* orthorhombic ordered Ga₀.₄Al₀.₆P₀.₆As₀.₄ in Imm2, no. 44: PBEsol lowest optical phonon at the zone centre (negative if imaginary) 77.85 cm⁻¹, mean electronic relative permittivity 9.799, long-wavelength refractive index (mean over directions) 3.130
* C8H8N4O2S in Cc: r2SCAN+rVV10 mean Bader basin volume (C) 10.4 Å³, mean Bader basin volume (H) 5.4 Å³, mean Bader basin volume (O) 16.8 Å³, mean Bader basin volume (N) 14.7 Å³, mean Bader basin volume (S) 6.8 Å³